| Formula | Symmetry | Theory | Bulk elastic modulus [GPa] |
|---|---|---|---|
| C2H2ClN3 | #29 | r2SCAN+rVV10 | 17 |